First-principles data

compound	symmetry	method	ΔE_f [eV/atom]
SrCuSb	P63/mmc	r2SCAN	-0.84
In2Rh4MgSc	P4/mmm	r2SCAN	-0.78